crystal; space group; theory; colour CIELAB (L*); colour CIELAB (a*); colour CIELAB (b*); colour CIELAB (C*)
Mg4Pd2Sn3; C2/m; DFT-r2SCAN; 81; 2; 0.00; 2
Ta5CrMn4; P4/mmm; DFT-r2SCAN; 80; 0.00; -2; 2
Y2RuSi2; P4/mbm; DFT-r2SCAN; 72; -1; -2; 3
Rh2Zn5; R-3m; DFT-r2SCAN; 78; 0.00; 8; 8
SrCaNi2As2; P-3m1; DFT-r2SCAN; 70; -4; 8; 9
Ti3IrGa2; C2/c; DFT-r2SCAN; 79; 0.00; 3; 3
HfMoIr6; P4/mmm; DFT-r2SCAN; 84; -1; 1; 2
HfRuIr6; P4/mmm; DFT-r2SCAN; 85; -2; 2; 3
TaNb2Pd8; C2/m; DFT-r2SCAN; 79; 0.00; 0.00; 1
HfZr4Ru; C2/m; DFT-r2SCAN; 79; 2; 0.00; 2
La2Ir2AsPO2; P4mm; DFT-r2SCAN; 65; -6; -2; 7
Ti3Ni4Ga2; P-3m1; DFT-r2SCAN; 76; -4; -3; 5
Hf3Zn2Ga4; C2/m; DFT-r2SCAN; 76; 1; 2; 3
YScZn2Sn2; P63/mmc; DFT-r2SCAN; 77; 1; 4; 4
Sc4MgRhGa2; R-3m; DFT-r2SCAN; 78; -1; 6; 6
SrIrIn; C2/m; DFT-r2SCAN; 75; 0.00; 1; 1
chromium ditelluride; Cmce; r2SCAN+rVV10; 66; -3; -6; 7
LaIrGe; P63/mmc; DFT-r2SCAN; 74; 4; -2; 5
Ca2Pd4GaSn3; P-4m2; DFT-r2SCAN; 87; -3; 17; 18
Ba2Ag3AlGe4; P-4m2; DFT-r2SCAN; 72; 1; -5; 5
VRu2Rh5; Fmm2; DFT-r2SCAN; 88; 0.00; -1; 1
Pd5Al; P-62m; DFT-r2SCAN; 82; 0.00; 3; 3
Ti10Ge3Si3; P-62m; DFT-r2SCAN; 78; 1; 7; 7
LaPd; Pnma; DFT-r2SCAN; 77; 2; 12; 12
Ag6AuIn; P4/mmm; DFT-r2SCAN; 95; -1; 5; 5
GeP3; Pmm2; DFT-r2SCAN; 82; -1; 0.00; 1
AcAgHg; P-6m2; DFT-r2SCAN; 86; -2; 19; 19
Mg4Al3; C2/m; DFT-r2SCAN; 95; 0.00; -1; 1
Zr2V2C3; C2/m; DFT-r2SCAN; 76; -1; 5; 5
Mg2Ir2Ge; P4/mbm; DFT-r2SCAN; 79; -5; 9; 11
ScCoGe; P-62m; DFT-r2SCAN; 75; 1; -2; 3
Sr6RhAu; C2/m; r2SCAN+rVV10; 80; 3; 8; 8